{"formula": "CdZn₅S₄Se₂", "sg": "P3m1", "case": "shear strain of +3.38% between the [112̄0] and [11̄00] directions", "xc": "r2SCAN+D4", "calculated band gap [eV]": 1.26}
{"formula": "TaPd₅As", "sg": "P4/mmm", "xc": "DFT (r2SCAN)", "calculated band gap [eV]": 0.00}
{"formula": "MgAs2P2", "sg": "P41212", "xc": "hybrid DFT (HSE06)", "calculated band gap [eV]": 1.92}
{"formula": "TiPd₂Zn₃", "sg": "P4mm", "xc": "PBEsol+DMFT", "calculated band gap [eV]": 0.00}
{"formula": "Li4ICl3", "sg": "Pmn21", "xc": "DFT (r2SCAN)", "calculated band gap [eV]": 5.61}
{"formula": "C10H12Br4CoN2", "sg": "P-1", "xc": "hybrid DFT (HSE06)", "calculated band gap [eV]": 3.56}
{"formula": "TaVO5", "sg": "P21/c", "xc": "hybrid DFT (HSE06)", "calculated band gap [eV]": 3.62}
{"formula": "CuGa₃As₂Te₂", "sg": "P4̄m2", "xc": "evGW0@r2SCAN", "calculated band gap [eV]": 0.74}